compound & space group & method & result \\
\hline
Co6Ga5Ge & Cmmm & PET-OMat-S (machine-learned potential) & conventional cell volume (Z = 2) 288.9 Å³ \\
InNi$_{3}$ & P6$_{3}$/mmc & DFT (r2SCAN) & conventional cell volume 101.4 Å³; number of atoms in the cell 8 \\